Compound	Symmetry	Theory	Result	observed
barium magnesium tetrafluoride	Cmc21	RPBE	incompressibility 51 GPa	bulk modulus = 60.65 GPa (orthorhombic, 293 K, adiabatic, Hill average of single-crystal constants, ultrasonic pulse)
cubic disodium sulfide	-	r2SCAN	electron polaron coupling constant α 1.62; electron-polaron binding energy E_b 61 meV; conduction-band polaron mass 0.42 m_e; Fröhlich coupling constant α for holes 5.35; h⁺ polaron binding energy 213 meV; effective longitudinal optical phonon frequency 37 meV	-